Calculated properties

compound  symmetry  system  theory  remark  result
ordered HgSe0.5Te0.5  P3m1  -  SG4  -  V/N 31.8 Å3/atom
HfY2N3  C2/m  -  MACE-MPA-0 (machine-learned potential)  -  V/N 13.6 Å3/atom
GaSbTa2O8  P2  -  DD-r²SCANH  -  calculated energy band gap 3.60 eV
Cs2NaIrH6  P-3m1  -  r²SCAN  -  energy above the hull (EAH) 0.0 meV atom⁻¹; cohesive energy Ec 2.82 eV per atom; ρ 4.15 g cm⁻³; formation energy with SOC -0.461 eV per atom
ordered Sc0.125Al0.875N  Cm  vacancy on the N sublattice, 2a (0.76, 0, 0.65)  DD-RSH-CAM  further charges may be stable  free-to-bound emission linewidth at room temperature (electron capture in charge state +2) 0.64 eV
Co2CuNaCl6  C2/c  -  r²SCAN+U+rVV10  -  calculated minimum direct energy gap 1.72 eV
Pt3RuSc4  P4/mmm  (100) surface, top layer a half-occupied layer of Sc, then RuPt3  r²SCAN  -  electron work function 3.22 eV
MgY2S3  -  (100) film, about 8 Å thick ({110} on the underlying cubic axes)  LDA  -  electronic density of states near the Fermi level (within about 0.2 eV) 0.413 states/eV per atom
Al2CuLiS4  I-4  -  r²SCAN  -  ρ 2.77 g cm⁻³; cohesive energy Ec 4.28 eV per atom
TiIrGe  P-62c  -  TM  -  electronic density of states near the Fermi level (within about 0.4 eV) 0.433 states/eV per atom
Al2GaInN4  R3m  (0001) plane strained biaxially by -2.4%  optB88-vdW  -  calculated energy band gap 1.09 eV
PbK6Br8  R-3  -  r²SCAN+rVV10  -  ⟨q_Bader⟩(K) 0.84 e; ⟨q_Bader⟩(Pb) 1.16 e; ⟨q_Bader⟩(Br) -0.78 e
MnCdTeO6  P-31c  -  r²SCAN+U  -  total magnetic moment per atom 0.33 Bohr magnetons per atom
Sr2CoSe3O9  P-1  temp. 300 K  r²SCAN+U  -  median mean free path of heat carriers 19 nm; median heat-carrier speed 2.2 km/s; median phonon scattering time for heat-carrying modes 7.5 ps
TaRhO4  Cmmm  -  r²SCAN  -  formation energy from the elements -2.14 eV per atom
YMgNi4  F-43m  -  r²SCAN  -  magnetic moment on the yttrium atom -0.04 μB; magnetic moment on the nickel atom 0.16 μB
ScCrPt4Ga2  P4/mmm  -  r²SCAN  -  G 64.9 GPa; Young's modulus 174 GPa; Poisson ratio 0.34; ρ 13.9 g cm⁻³; bulk modulus (K) 186 GPa; universal anisotropy factor AU 1.2
Mg2Cd2SeTe3  R3m  -  PET-OMAD-S (machine-learned potential)  without LO-TO splitting  top zone-centre optical mode 271 1/cm
Rh9NiMn2  P4/mmm  -  r²SCAN  -  Vzz at the Mn nucleus -0.95 ×10²¹ V/m²; EFG asymmetry parameter η at the Mn site 0.00; size of the Mn NMR quadrupolar coupling CQ 7.60 MHz; highest-frequency Mn NQR line 2.28 MHz; Vzz at the Ni nucleus 0.44 ×10²¹ V/m²; EFG asymmetry parameter η at the Ni site 0.00
Al3LuC3  P63/mmc  -  r²SCAN+SOC  The undoped crystal's own electrons and holes change the coefficient by 10 μV/K or more up to 10¹⁹ per cm³ at 600 K and up to 10²⁰ at 900 K, and the second set's often at heavier doping and lower temperature too. Those values, of which some even have their sign reversed, hang on the gap, and on giving electrons and holes the same relaxation time. r2SCAN usually makes a gap too narrow. HSE06 gives these bands a gap of 0.70 eV  intrinsic Seebeck coefficient at room temperature with DOS scattering 143 μV/K; intrinsic Seebeck coefficient at 600 K with DOS scattering 54 μV/K
ReHfSi  P-62m  -  r²SCAN  -  formation energy from the elements -0.84 eV per atom
Al8Si  I4/mmm  -  r²SCAN  -  plasma frequency along the a axis 11 eV; c-axis plasma frequency 11 eV
Cu3Zn2AsO6  R-3c  temperature: 300  r²SCAN  -  c-axis lattice thermal conductivity at room temperature from the Boltzmann transport equation with r2SCAN 7.45 W/(m·K); r2SCAN gain in phonon thermal conductivity at room temperature with all elements monoisotopic 1.2 %
Ga3Ba6O  P21  -  r²SCAN  -  closest Ba–O contact distance 2.45 angstrom; nearest-neighbour Ga–Ga distance 2.45 angstrom; closest Ba–Ga contact distance 3.32 angstrom